First-principles data

1. ZnSrNa$_{2}$Sb$_{2}$ in #26: r2SCAN+rVV10 B/G 1.85, longitudinal acoustic velocity 3.65 km/s, shear sound velocity 2.04 km/s, average sound speed v$_{avg}$ 2.28 km/s, Θ$_{D}$ 224 K, κ$_{ph}$,min 0.47 W m-1 K-1